| Compound | Space group | Method | Result |
|---|---|---|---|
| C18H13Cl2NO2 | P-1 | r2SCAN+rVV10 shifted to the HSE06 gap | refractive index at 589 nm (nearly perpendicular to the bc plane) 1.64; refractive index at 589 nm (at 15° from b) 1.97; refractive index at 589 nm (at 33° from c) 2.09 |
| C14H18Ag2Br4N2 | P21/c | r2SCAN+rVV10 shifted to the HSE06 gap | refractive index at 589 nm (at 37° from c) 1.72; refractive index at 589 nm (along b) 1.87; refractive index at 589 nm (at 45° from a) 1.90 |
| AcMnTeO6 | Cc | r2SCAN+U shifted to the HSE06 gap | refractive index at 589 nm (at 12° from c) 1.90; refractive index at 589 nm (along b) 1.96; refractive index at 589 nm (at 13° from a) 2.01 |
| BaIr4In2Sn4 | I-42m | r2SCAN shifted to the HSE06 gap | refractive index at 589 nm (across c) 4.80; refractive index at 589 nm (along c) 5.11 |
| Na4CaCl6 | Cmcm | r2SCAN shifted to the HSE06 gap | refractive index at 589 nm (along a) 1.66; refractive index at 589 nm (along b) 1.64; refractive index at 589 nm (along c) 1.64 |
| YCrF7 | P21/c | r2SCAN+U shifted to the HSE06 gap | refractive index at 589 nm (along b) 1.58; refractive index at 589 nm (at 14° from c) 1.62; refractive index at 589 nm (at 41° from a) 1.68 |
| KAgTeBr6 | P312 | r2SCAN shifted to the HSE06 gap+SOC | refractive index at 589 nm (across c) 2.37; refractive index at 589 nm (along c) 2.26 |
| SiTeS | P21/c | r2SCAN+rVV10 shifted to the HSE06 gap | refractive index at 589 nm (nearly perpendicular to the bc plane) 2.48; refractive index at 589 nm (along b) 2.65; refractive index at 589 nm (at 10° from c) 2.84 |
| Na2TcI6 | R-3 | r2SCAN+rVV10 shifted to the HSE06 gap | refractive index at 589 nm (across c) 3.16; refractive index at 589 nm (along c) 3.45 |
| Ba2CaTe3 | P-3m1 | r2SCAN+rVV10 shifted to the HSE06 gap | refractive index at 589 nm (across c) 2.57; refractive index at 589 nm (along c) 2.59 |
| Cs2CuVS4 | Fddd | r2SCAN+rVV10 shifted to the HSE06 gap | refractive index at 589 nm (along a) 2.63; refractive index at 589 nm (along b) 2.32; refractive index at 589 nm (along c) 2.28 |
| apatite-type Ba5Mn3O12F | - | r2SCAN+U shifted to the HSE06 gap | refractive index at 589 nm (across c) 1.94; refractive index at 589 nm (along c) 1.95 |
| Ba2FeInO5 | Imma | r2SCAN+U shifted to the HSE06 gap | refractive index at 589 nm (along a) 2.06; refractive index at 589 nm (along b) 2.09; refractive index at 589 nm (along c) 2.07 |
| Li2SrI4 | C2/m | r2SCAN+rVV10 shifted to the HSE06 gap | refractive index at 589 nm (at 26° from c) 1.88; refractive index at 589 nm (at 13° from a) 1.89; refractive index at 589 nm (along b) 1.90 |
| C7H7ClCoN2O4 | C2/c | r2SCAN+rVV10 shifted to the HSE06 gap | refractive index at 589 nm (nearly perpendicular to the bc plane) 1.56; refractive index at 589 nm (along b) 1.65; refractive index at 589 nm (at 3° from c) 1.78 |
| Tl3NbSe3S | R3m | r2SCAN+rVV10 shifted to the HSE06 gap | refractive index at 589 nm (across c) 3.16; refractive index at 589 nm (along c) 3.15 |
| CsAuI4O12 | P-1 | r2SCAN shifted to the HSE06 gap | refractive index at 589 nm (at 34° from a) 1.94; refractive index at 589 nm (at 33° from b) 2.19; refractive index at 589 nm (at 43° from c) 2.21 |
| KGaH3BP2O10 | C2/c | r2SCAN shifted to the HSE06 gap | refractive index at 589 nm (at 50° from c) 1.58; refractive index at 589 nm (along b) 1.60; refractive index at 589 nm (at 24° from a) 1.63 |
| C6H4B2O4 | Pbca | r2SCAN+rVV10 shifted to the HSE06 gap | refractive index at 589 nm (along a) 1.75; refractive index at 589 nm (along b) 1.89; refractive index at 589 nm (along c) 1.77 |
| Fr2NpS3 | C2/c | r2SCAN+rVV10 shifted to the HSE06 gap | refractive index at 589 nm (perpendicular to the bc plane) 2.05; refractive index at 589 nm (along b) 2.18; refractive index at 589 nm (along c) 2.81 |
| Gd(OH)2Cl | Pnma | r2SCAN+rVV10 shifted to the HSE06 gap | refractive index at 589 nm (along a) 1.85; refractive index at 589 nm (along b) 1.85; refractive index at 589 nm (along c) 1.82 |
| Li2AtBr | P3m1 | r2SCAN shifted to the HSE06 gap+SOC | refractive index at 589 nm (across c) 1.89; refractive index at 589 nm (along c) 1.90 |
| VAs3O9 | Cc | r2SCAN+U shifted to the HSE06 gap | refractive index at 589 nm (along b) 1.79; refractive index at 589 nm (nearly perpendicular to the ab plane) 1.81; refractive index at 589 nm (at 3° from a) 1.83 |
| Na2Ca2ReO6 | C2/m | r2SCAN shifted to the HSE06 gap | refractive index at 589 nm (along b) 1.62; refractive index at 589 nm (at 22° from a) 1.89; refractive index at 589 nm (at 40° from c) 1.98 |